First-principles data

DFT-PBEsol predicts that RuW3Ni2Cu2Al8 (Fmmm) (remark: doubtful: the cell and its end members may not have kept one structure) has a mixing enthalpy with respect to Pmmm Ru2NiCuAl4 and Pmmm W2NiCuAl4 of 46.71 meV per atom.